{"formula": "BiCuO2(001) surface", "sg": "P2_1/m, #11", "case": "terminated by O over Bi", "xc": "r²SCAN+rVV10", "surface energy [J m⁻²]": 0.34}
{"formula": "Nd3Bi7(001) surface", "sg": "Immm, #71", "xc": "r²SCAN+rVV10", "surface energy [J m⁻²]": 0.70}